Computed values

[vdW-DF-cx] magnesium silicon diphosphide (Pna2_1): conventional cell volume (16 atoms) = 341.3 Å³
[PBEsol] NiPdCs2H6 (P-3m1): volume of the unit cell = 162.8 Å³, number of formula units Z = 1, volume per atom = 16.28 Å³